DFT results

We ran r²SCAN+rVV10 on BaGa2GeS6 in #15 and found that its mean Bader atomic volume of barium is 28.0 Å3, its mean Bader atomic volume of gallium is 12.8 Å3, its mean Bader atomic volume of germanium is 13.4 Å3 and its mean Bader atomic volume of sulfur is 31.3 Å3.